DFT results

Within HSE06+D3, RhPCl2 (P3m1) is found to have a volume of the unit cell (Z = 1) of 80.07 Å³ and a volume per atom of 20.02 Å³. Fr2S2Te (Cmc21, orthorhombic) was studied in HSE06, where its unit cell volume equals 797.0 Å³ and its number of atoms in the cell equals 20. Within r2SCAN, CaCu9Zn2 (I41/amd, tetragonal) is found to have a volume of the unit cell of 652.8 Å³ and a number of formula units Z of 4. ZnIn2Se4 (P-42m) was studied in HSE06, where its conventional cell volume (Z = 1) equals 193.4 Å³. Within PBEsol, Na3LiCu4O4 (Imm2) is found to have a volume of the unit cell of 338.9 Å³ and a number of formula units Z of 2. Cu2SbSc5 (I4/mcm, tetragonal) was studied in PBEsol, where its unit cell volume (32 atoms) equals 634.9 Å³ and its volume per atom equals 19.84 Å³. Within PBE, KO (Cmce, orthorhombic) is found to have a conventional cell volume of 315.4 Å³ and a number of atoms in the cell of 16. Within rev-vdW-DF2, Cl6CsInTe (F-43m, cubic) is found to have a cell volume V of 1075 Å³ and a number of atoms in the cell of 36. Within PBEsol+D3, Al3AsBP3 (P3m1, trigonal) is found to have a cell volume V (8 atoms) of 150.7 Å³. Within HSE06+D3, defect chalcopyrite CdGa2Se4 (I-4, tetragonal) is found to have a unit-cell volume of 346.2 Å³ and a number of formula units Z of 2. GeMg5Y (I4/mmm, tetragonal) was studied in r2SCAN, where its volume of the conventional unit cell (28 atoms) equals 623.8 Å³. Within r2SCAN+U, chromium jarosite (Cr3H6KO14S2) is found to have a unit cell volume (hexagonal axes, 78 atoms) of 780.8 Å³. Within r2SCAN+U, CaCrO12P3Ti (R3c, rhombohedral) is found to have a unit cell volume (hexagonal axes, 108 atoms) of 1368 Å³ and a volume per atom of 12.67 Å³. Within PET-OMat-S (machine-learned potential), Cu3NiPt (R3m, rhombohedral) is found to have a cell volume (hexagonal axes) of 189.0 Å³ and a number of atoms in the cell of 15. Within r2SCAN, CaIrAs (P213) is found to have a conventional cell volume of 259.8 Å³ and a number of atoms in the cell of 12. Br2Cs2I4Ta (C2/m, monoclinic) was studied in r2SCAN+rVV10, where its unit cell volume (18 atoms) equals 715.3 Å³. Within PBEsol, Pt2Ta5V (P-4m2, tetragonal) is found to have a conventional cell volume of 131.6 Å³, a number of atoms in the cell of 8 and a volume per atom of 16.45 Å³. Within r2SCAN, Li2Mn2OSe2 (I4/mmm) is found to have a unit cell volume of 232.0 Å³ and a number of atoms in the cell of 14. KSScTe (R3m, rhombohedral) was studied in TM, where its unit-cell volume (hexagonal axes) equals 321.8 Å³, its number of formula units Z equals 3 and its volume per atom equals 26.81 Å³. Within r2SCAN+rVV10, BiBrK4 (I41/amd, tetragonal) is found to have a unit-cell volume (24 atoms) of 1083 Å³. monoclinic InSe was studied in r2SCAN+rVV10, where its cell volume V equals 213.1 Å³, its number of formula units Z equals 4 and its volume per atom equals 26.64 Å³. Within HISS+SOC, InGaAl4P2As4 (Cm) is found to have a unit cell volume of 541.4 Å³ and a number of atoms in the cell of 24. BiLa2 (I4/mmm, tetragonal) was studied in SevenNet-0 (machine-learned potential), where its conventional cell volume equals 413.5 Å³ and its number of formula units Z equals 4. Ag3CuIn8 (C222, orthorhombic) was studied in RPBE, where its volume of the conventional unit cell (24 atoms) equals 574.5 Å³.